Calculated properties

Calculations on LaPd2PtSi in I4mm with r2SCAN meta-GGA yield an average Bader charge of La of 1.67 e, an average Bader charge of Pd of -0.59 e, an average Bader charge of Pt of -1.34 e and an average Bader charge of Si of 0.85 e. Calculations on ordered Hf$_{0.25}$Ti$_{0.75}$O$_2$ in Cm, monoclinic (+2% (001) biaxial strain, out-of-plane dimension fixed) with DFT (PBEsol) yield a m$_e$* of 0.73 m_0. Calculations on C$_8$H$_{12}$Cu$_2$O$_8$P$_2$ in P2$_1$/c, monoclinic with r²SCAN+rVV10 yield an enthalpy of formation of -0.76 eV atom⁻¹. With r²SCAN+rVV10 shifted to the HSE06 gap, we obtain for ordered BaTe$_{0.5}$S$_{0.5}$ in Pmmn, orthorhombic a long-wavelength index of refraction of 2.24, an electronic contribution to the dielectric constant of 5.03, a n at 589 nm of 2.41, an optical anisotropy Δn in the long-wavelength limit of 0.005, a birefringence at 589 nm of 0.016 and a threshold energy for direct absorption of 1 per micrometer of 2.64 eV. Calculations on Cu$_2$HgSiSeS$_3$ in Cm, monoclinic with r2SCAN meta-GGA yield a F$_{vib}$(50 K) of 37 meV/atom, a F$_{vib}$(100 K) of 32 meV/atom, a F$_{vib}$(200 K) of 12 meV/atom, a F$_{vib}$(298 K) of -18 meV/atom, a F$_{vib}$(600 K) of -152 meV/atom and a F$_{vib}$(1000 K) of -387 meV/atom. Calculations on Co$_{47}$Ga$_{16}$Sn in Fmm2, orthorhombic with r2SCAN meta-GGA yield a K$_0$ of 177 GPa. With r2SCAN meta-GGA, we obtain for Li$_2$Cu$_2$HfS$_4$ in C2/m, monoclinic an electric field gradient V$_{zz}$ at Li of 0.119 ×10²¹ V/m², a Li-site field-gradient asymmetry parameter of 0.12, a Li quadrupolar coupling magnitude of 0.115 MHz, a maximum lithium nuclear quadrupole resonance (NQR) frequency of 0.058 MHz, an electric field gradient V$_{zz}$ at Cu of 0.86 ×10²¹ V/m² and a Cu-site field-gradient asymmetry parameter of 0.99. Calculations on VS in P63/mmc with r2SCAN meta-GGA yield a B/G of 1.47, a speed of sound (longitudinal) of 6.49 km s⁻¹, a v$_t$ of 3.88 km s⁻¹, a Debye velocity of 4.30 km s⁻¹, a Debye temperature θ$_D$ of 511 K and a minimum lattice thermal conductivity of 1.3 W/mK. With r2SCAN meta-GGA, we obtain for GdY$_2$Mg$_3$ZnTl$_2$ in Amm2, orthorhombic a density of states at the Fermi energy of 0.38 per eV per atom. Calculations on LaMg3As3 in R-3 with r²SCAN+rVV10 yield an rms thermal displacement of La atoms parallel to c at 298 K of 0.085 Å, a u$_{rms}$ of La perpendicular to c at 298 K of 0.086 Å, an rms thermal displacement of Mg atoms parallel to c at 298 K of 0.102 Å, a u$_{rms}$ of Mg perpendicular to c at 298 K of 0.100 Å, an rms thermal displacement of As atoms parallel to c at 298 K of 0.092 Å and a u$_{rms}$ of As perpendicular to c at 298 K of 0.088 Å. With r²SCAN with HSE06 band edges, we obtain for interstitial Li in V2O3(SeO4)2 in C2/c a ZPL (h⁺ capture at q = 0) of 2.90 eV, a lattice reorganization energy λ (h⁺ capture, initial q = 0) of 0.53 eV, an avg. phonon energy (h⁺ capture at q = 0) of 97 meV, a Huang–Rhys factor (lower bound) for hole capture in the 0 charge state of 5.5, a classical hole capture barrier (q = 0) of 2.65 eV and a free-to-bound emission peak (radiative hole capture, initial q = 0) of 2.37 eV. With r2SCAN meta-GGA, we obtain for Ca8Mg2Ag in C2/m a hyperbolic bandwidth of 0.00 eV and an interband ε$_2$ averaged over 800–2500 nm of 26. With r²SCAN+rVV10, we obtain for C$_{30}$H$_{22}$ in P$\bar{1}$, triclinic an elastic modulus c$_{11}$ of 14.0 GPa, an elastic modulus c$_{12}$ of 10.1 GPa, an elastic modulus c$_{13}$ of 6.3 GPa, an elastic modulus c$_{22}$ of 15.8 GPa, an elastic modulus c$_{23}$ of 8.3 GPa and an elastic modulus c$_{33}$ of 22.7 GPa. Calculations on Fe$_3$Si in Fm$\bar{3}$m, cubic with DFT (PBEsol) yield a ħω_p (majority spin) of 2.8 eV, a density of states at the Fermi energy in the majority spin channel of 0.60 per eV per atom, an e–ph coupling parameter λ$_{maj}$ of majority-spin electrons of 0.32, a λ$_{tr}$ (majority spin) of 0.38, a spin-resolved plasma frequency (minority channel) of 2.4 eV and a minority-spin DOS at E$_F$ of 0.40 per eV per atom. Calculations on δ-SrSiO$_3$ with r2SCAN meta-GGA yield a phonon-induced slope of E$_g$(T) at 300 K without thermal expansion of -1.23 meV/K, a constant-volume zero-point band-gap renormalisation of -661 meV and an electron-phonon renormalization of the band gap at 300 K (fixed lattice) of -888 meV. With r2SCAN meta-GGA, we obtain for Y3Mg2RhIr2Zn in Amm2 an elastic modulus c$_{44}$ of 38.3 GPa, an elastic modulus c$_{55}$ of 52.0 GPa and an elastic modulus c$_{66}$ of 50.3 GPa. With r²SCAN+U, we obtain for SrMnSbO6 in P312 (at 300 K) a 3rd-order/2nd-order force ratio in percent for thermal displacements with classical statistics of 19, a % of heat-carrying phonon scattering from 4ph processes of 5 and a coherence contribution to lattice thermal conductivity in percent of 6. With r²SCAN+U, we obtain for Fe$_2$Mo$_3$O$_{12}$ in Pbcn, orthorhombic a bandgap pressure coefficient α$_P$ of 21.8 meV/GPa, a calculated band-gap deformation potential dE_g/d ln V of -0.72 eV, a calculated a$_V$ (lowest direct gap) of -0.44 eV, a logarithmic derivative of the magnetic moment with respect to volume of 0.03 and a B of 33.1 GPa. With r²SCAN+DMFT at 600 K with a fixed double counting, paramagnetic, we obtain for MnPo2 in P-3m1 (double counting: fixed, kelvin: 600) a paramagnetic DMFT band gap of 0.0 eV, a largest persistent on-site moment along one axis in the paramagnetic DMFT solution of 3.37 μ_B and a maximum DMFT instantaneous local moment √⟨m_z²⟩ of 3.57 μ_B. Calculations on BaMo$_2$O$_2$(P$_2$O$_7$)$_2$ in P2$_1$/c, monoclinic with r²SCAN+U shifted to the HSE06 gap yield a long-wavelength index of refraction of 1.82, an electronic contribution to the dielectric constant of 3.32, a n at 589 nm of 1.86, an optical anisotropy Δn in the long-wavelength limit of 0.128, a birefringence at 589 nm of 0.145 and a ν$_d$ of 25. With r²SCAN with HSE06 band edges, we obtain for Sc vacancy in BaPdSc2Se4 in Cmcm (in the growth that favours it most) (remark: further charges may be stable) a formation energy E$_f$ of the defect with charge -3 for a Fermi level at the top of the valence band of 1.49 eV. With HSE06 hybrid DFT, we obtain for ordered MnAl$_{1.5}$Ga$_{1.5}$ in P2/m, monoclinic (remark: doubtful: it includes the strain energy of another functional's geometry) an enthalpy of formation of 0.03 eV atom⁻¹. With r2SCAN meta-GGA, we obtain for kotulskite (PdTe) in P6$_3$/mmc, hexagonal (under biaxial strain of -1.2% in the (10$\bar{1}$0) plane) (remark: without LO-TO splitting) a highest optical phonon frequency at Γ of 179 1/cm. Calculations on NbV$_2$P in Cmcm, orthorhombic with r2SCAN meta-GGA yield an elastic modulus c$_{44}$ of 111 GPa, an elastic modulus c$_{55}$ of 127 GPa and an elastic modulus c$_{66}$ of 124 GPa.